Calculated properties

At the r²SCAN level, V5GaC2 (No. 194) shows a total spin moment of 0.00 μB per formula unit.